DFT results

1. BaGeMg [P-6m2, No. 187]: r²SCAN ΔHf -0.52 eV per atom
2. Ag2MgS4Sn [P-42m, No. 111]: r²SCAN ΔHf -0.65 eV per atom
3. K4NaAs2 [R-3m]: r²SCAN+rVV10 ΔHf -0.47 eV per atom
4. MgBeSe2 [P3m1]: PET-MAD-S 1.6+D3(BJ) (machine-learned potential) ΔHf -1.09 eV per atom
5. CaInTe3Y [Imm2, No. 44]: GGA-PBE ΔHf -1.17 eV per atom
6. CsI3V [P6_3/mmc, No. 194]: r²SCAN+rVV10 ΔHf -1.26 eV per atom
7. GaNaTe2 [C2/c, No. 15]: r²SCAN ΔHf -0.72 eV per atom
8. Lu2S4Th [P2/m, No. 10]: r²SCAN ΔHf -2.21 eV per atom
9. bismuth vanadium tetraoxide [Pmn2_1, No. 31]: r²SCAN ΔHf -2.06 eV per atom
10. SrHg2F4 [R-3m]: r²SCAN ΔHf -2.54 eV per atom
11. Co4ScSi4Zr [Cmmm, No. 65]: GGA-PBEsol ΔHf -0.87 eV per atom
12. Ba2NNa [P-3m1, No. 164]: r²SCAN ΔHf -0.44 eV per atom
13. As5In7P2 [R3m, No. 160]: PET-OMat-S (machine-learned potential) ΔHf -0.23 eV per atom
14. CdF6Pb [R-3, No. 148]: r²SCAN ΔHf -2.24 eV per atom
15. Al4SbAs3 [P-43m]: MS2 (remark: doubtful: it includes the strain energy of another functional's geometry) ΔHf -0.48 eV per atom
16. LiAgNb2O6 [R-3]: r²SCAN+rVV10 ΔHf -2.45 eV per atom